{"formula": "RbCeTeS", "sg": "R3m", "xc": "DFT-HSE06", "theoretical band gap [eV]": 2.4}
{"formula": "Al3BN2P2", "sg": "P-4m2", "case": "+1.6% biaxial strain in the (001) plane", "xc": "PET-OMat-S+D3(BJ) (machine-learned potential)", "lowest ω_opt(Γ) (< 0 if imaginary) [cm^-1]": 173.9}